{"compound": "SnCdPAs", "space_group": "Cc, #9", "method": "HSE06", "average bond length from Cd to its 4 closest atoms [Å]": 2.622}